Within HSE, Ru₂I₃Cl₃ in Pm is found to have a computed band gap of 0.80 eV.

TlCu2ZrCl8 in P-1 was studied in r2SCAN+rVV10, where its electron effective mass equals 8.80 electron masses.

Within r2SCAN with HSE06 band edges, silicon-site tantalum in sinoite (Si₂ON₂) (in the growth that favours it most) is found to have a formation energy with Fermi level at valence band top (charge 0) of 3.14 eV, a formation energy with Fermi level at valence band top (charge -2) of 13.87 eV and a formation energy with Fermi level at valence band top (charge -3) of 20.19 eV.

Sn₅Te₆ in R3̄m was studied in r2SCAN+rVV10, where its states at the Fermi level equals 0.42 per eV per atom.

The (0 0 1) surface plane of TaAsTe in Immm was studied in r²SCAN, where its work function equals 4.84 eV.

BiMnO₂F in Cm was studied in r2SCAN+rVV10, where its energy above competing phases equals 105 meV/atom.

LaRhSn₅ in P4/mmm was studied in r²SCAN, where its states at the Fermi level per eV per atom of its element (La 5d) equals 0.52, its states at the Fermi level per eV per atom of its element (La 4f) equals 0.17, its states at the Fermi level per eV per atom of its element (Rh 4d) equals 0.65, its states at the Fermi level per eV per atom of its element (Sn 5s) equals 0.099 and its states at the Fermi level per eV per atom of its element (Sn 5p) equals 0.37.

Within r²SCAN, the (1 1 4) surface plane of Mn₃Co₄Ga in I4/mmm is found to have a work function of 4.52 eV.

LiTaO₂ in P6₃/mmc was studied in GGA-PBEsol, where its bulk modulus equals 171 GPa.

Within WC, Mg₂ZnCdTe₄ in Pm is found to have a computed band gap of 1.36 eV.

Co₂Al₂Si in P3̄m1 (-2% uniaxial strain along [0001]) was studied in HSE, where its lowest optical phonon at the zone centre (negative if imaginary) equals 247.6 cm⁻¹.

Within r2SCAN+rVV10, K2S3 in Cmc21 is found to have an elastic constant (C11) of 44.5 GPa, an elastic constant (C12) of 18.5 GPa, an elastic constant (C13) of 12.0 GPa, an elastic constant (C22) of 31.8 GPa, an elastic constant (C23) of 13.9 GPa and an elastic constant (C33) of 31.7 GPa.

Within r²SCAN, the (0 0 1) surface plane of SrLaPt₂ in Amm2 (La termination above Pt) is found to have a work function of 2.66 eV.

C₉H₁₆O₅Si₂ in C2/c was studied in r2SCAN+rVV10, where its computed band gap equals 6.35 eV.

An oxygen vacancy defect in La₆WO₁₂ in R3̄ (site 18f at 0.04 0.81 0.4) was studied in r2SCAN with HSE06 band edges (remark: further charges may be stable), where its transition level above valence band (+2/+1) equals 3.57 eV and its transition level below conduction band (+2/+1) equals 1.00 eV.

CaLaN in P4/nmm was studied in r2SCAN+rVV10, where its interband ε2 (3 eV) equals 4.7 and its interband ε2 (5 eV) equals 4.2.

Within r2SCAN+rVV10, BiIn₂Te₄ in I4/m is found to have a formation energy of -0.30 eV per atom.

Within r²SCAN, ScNiIrSn in F-43m is found to have a computed band gap of 0.00 eV.

Tl(NH₃)₂Cl in C2/c was studied in r2SCAN+rVV10 (remark: without LO-TO splitting), where its highest zone-center phonon equals 3562 cm⁻¹.

Within r2SCAN+rVV10, Cs₂Cu₂ZrSe₄ in C222 is found to have a band centre from the valence band top (filled shells, Se 4p) of -2.42 eV.

CaAl₂Se₄ in Cccm was studied in r2SCAN+rVV10, where its mean phonon frequency (Ca) equals 128 cm-1, its mean phonon frequency (Al) equals 315 cm-1 and its mean phonon frequency (Se) equals 144 cm-1.

Sr₂MgIn₄Al₃ in P4̄m2 was studied in r²SCAN, where its permittivity at 633 nm (ε1) equals 2.7 and its permittivity at 633 nm (ε2) equals 34.

Nitrogen-site carbon in ScAl₇N₈ in Cm (site 4b at 0.03 0.26 0.18, in the growth that favours it most) was studied in r2SCAN with HSE06 band edges (remark: further charges may be stable), where its formation energy with Fermi level in mid gap equals 1.82 eV.

Co(BF₄)F in C2/c was studied in r2SCAN+U and HSE06, where its static dielectric constant equals 3.9.

A neutral manganese vacancy defect in MAB phase Mn₂AlB₂ (Mn-rich) was studied in r²SCAN, where its unrelaxed formation energy equals 2.10 eV and its change of net moment equals 3 μB.

TlTaTeO₆ in P312 was studied in r2SCAN shifted to the HSE06 gap, where its computed onset above band gap equals 1.14 eV, its onset of direct absorption at 10 per μm equals 5.01 eV, its direct absorption at 589 nm equals 0.00 per μm and its efficiency of an ideal solar cell 0.5 μm thick by direct absorption equals 5.9 %.

Within r2SCAN+rVV10, nitromagnesite (Mg(NO₃)₂·6H₂O) is found to have a distance to the next valence band of 0.00 eV.

Within r²SCAN, DyCuSi in P63/mmc is found to have a phonon-limited resistivity at 300 K along the best direction of 34.97 μΩ cm, a ratio of the highest to the lowest resistivity by direction of 3.23, a phonon-limited resistivity at 77 K by Ziman's formula in r2SCAN of 6.76 μΩ cm, a rise of the phonon-limited resistivity with temperature at 300 K in r2SCAN of 0.370 % per K, a Drude lifetime of the electrons at 300 K in r2SCAN of 12.5 fs and a plasma energy in r2SCAN of 2.93 eV.

CaAg6F8 in R-3 was studied in r²SCAN, where its electron density of states mass equals 0.54 m_e, its effective density of conduction states at 300 K equals 9.9e+18 per cm³, its distance to the next conduction band equals 3.80 eV, its hole mass equals 19 m_e, its hole density of states mass equals 31 m_e and its effective density of valence states at 300 K equals 4.3e+21 per cm³.

Ti₃NbMn₄ in C2/m was studied in r2SCAN+rVV10, where its volume equals 13.2 Å³ per atom.

Within r2SCAN with HSE06 band edges, N on O's site in NaPO3NH3 in P63 is found to have a zero phonon line (electron capture at charge 0) of 4.77 eV, a relaxation energy (electron capture at charge 0) of 1.35 eV, a mean phonon energy (electron capture at charge 0) of 128 meV, a lower bound on the Huang Rhys factor (electron capture at charge 0) of 10.5, a classical barrier to nonradiative capture (electron capture at charge 0) of 2.17 eV and an emission peak if radiative (electron capture at charge 0) of 3.42 eV.

HfSnF₆ in Fm3̄m was studied in r2SCAN shifted to the HSE06 gap, where its refractive index at long wavelengths equals 1.51, its electronic permittivity equals 2.27, its refractive index at 589 nm equals 1.53, its Abbe number equals 35, its onset of direct absorption at 1 per μm equals 5.77 eV and its computed onset above band gap equals 0.00 eV.